Calculated properties

formula  symmetry  case  method  result
(10-10)-oriented HP-bismuth oxide surface  -  O termination above O, from the bulk band edges  hybrid DFT (HSE06)  surface ionisation energy 6.02 eV
Ba<sub>2</sub>LuCmO<sub>6</sub>  #225  -  DFT (r2SCAN)  plasma energy ħω_p 2.44 eV; Fermi velocity v<sub>F</sub> (rms) 3.42 ×10⁵ m/s; ρ·λ 29.7 ×10⁻¹⁶ Ω m²; spin polarisation of the current 100 %